Simulation summary

Ga₃ZnRh₄La₂ in P4̄m2; r2SCAN meta-GGA; energy above the hull (EAH): 11 meV/atom; cohesive energy E_c: 4.80 eV per atom; DOS at E_F: 0.45 per eV per atom; band value of the electronic specific heat coefficient: 10.5 mJ/(mol K²); D_calc: 8.54 g/cc
VSe₂ in R3m, freestanding sheet, 1L; PBEsol+DMFT; Sommerfeld coefficient γ: 15.429 mJ/(mol K²)